C8H8Cu3Na2O16 in P-1 by r2SCAN+rVV10 => energy above hull 156 meV/atom, cohesive energy 4.83 eV/atom, density 2.41 g/cm³
orthorhombic TiMoN2 in Pmmn, no. 59 by PBEsol => density 7.53 g/cm³, energy above competing phases 45 meV/atom, states at Fermi level 0.20 per eV per atom
Ta2W2Cu in I4/mmm by PET-OMat-S (machine-learned potential) => lowest optical phonon at the zone centre (negative if imaginary) 93.20 cm⁻¹
double perovskite barium indium tantalate, N-for-O substitution by HSE06 => transition level above valence band (+3/+2) 0.54 eV, transition level below conduction band (+3/+2) 5.34 eV, transition level above valence band (+2/0) 1.52 eV, transition level below conduction band (+2/0) 4.36 eV, transition level above valence band (0/-1) 1.89 eV, transition level below conduction band (0/-1) 3.99 eV
cubic TaFeGe in F-43m, no. 216 by r²SCAN => largest atomic moment 1.33 μB, magnetisation 0.25 T, size of the spin polarisation at Fermi level 100 %, lead of parallel spins over the best other order 40 meV per magnetic atom
orthorhombic BaAu2SiTe4 in I222, no. 23, at 300 K by r2SCAN+rVV10 => median speed (heat carriers along the best direction) 0.91 km/s, median lifetime (heat carriers along the best direction) 5.4 ps
MnPd5Sb in P4/mmm by r²SCAN => elastic constant C13 128.5 GPa, elastic constant C33 197.9 GPa, elastic constant C44 76.49 GPa, largest spin moment on one atom 4.343 μB, orbital moment of the most magnetic element 0.015 μB, Poisson's ratio (Hill average) 0.333
orthorhombic Ta3V2W in Cmmm, no. 65 by r²SCAN => field gradient Vzz (W) 3.81 ×10²¹ V/m², field gradient's asymmetry (W) 0.76
tetragonal MgCdGeO4 in P4_122, no. 91 by HSE06 => calculated band gap 3.7 eV
monoclinic ordered GeS1.25Se0.75 in Pm, no. 6, on the lattice of Pt4S5Se3 by r2SCAN+D3(BJ) => mean distance to the nearest neighbour 2.455 Å, mean distance from the Ge site to its 6 nearest neighbours 2.491 Å
tetragonal Cu4PdS4 in I-42m, no. 121 by r²SCAN => mean Bader basin volume (Cu) 12.5 Å³, mean Bader basin volume (Pd) 15.9 Å³, mean Bader basin volume (S) 21.5 Å³
tetragonal Zr5GaSn2 in I4/mcm, no. 140 by r²SCAN => calculated band gap 0.0 eV
rhombohedral In4GaAs3Sb2 in R3m, no. 160, at 6 GPa by PBEsol => lowest optical phonon at the zone centre (negative if imaginary) 16.95 cm⁻¹
hexagonal PbY3N2 in P6_3/mmc, no. 194 by r²SCAN => elongation of the equilibrium shape 1.41, flatness of the equilibrium shape 1, share of the equilibrium shape on its main form of face 47 %, mean surface energy of the equilibrium shape 1.25 J/m², formation energy of a 5 nm particle -1.322 eV per atom, sphericity of the equilibrium shape 0.93
Y2AgAu3 in P-3m1 by r²SCAN => width of hyperbolic range 0.00 eV, mean interband ε2 from 800 to 2500 nm 43
BN, H migration by the interstitial mechanism, zinc-blende, charge -1 by RPA+ on HSE06's orbitals (remark: this method missed its lab check) => migration barrier (in all three dimensions) 1.42 eV